Computed values

compound	symmetry	method	result
BiGeTe3	#162	MACE-MPA-0+D3(BJ) (machine-learned potential)	unit-cell volume 323.7 Å³; number of formula units Z 2
Br2CaINa	#12	r2SCAN+rVV10	unit cell volume 681.2 Å³; number of formula units Z 4